DFT results

monoclinic Mg2La2Ag2Si3Ge (C2) by vdW-DF2 → volume of the conventional unit cell 451.3 Å³, number of formula units Z 2, volume per atom 22.57 Å³
tetragonal Sn2PbSSeTe (I4mm) by GAM → volume of the conventional unit cell (Z = 2) 399.3 Å³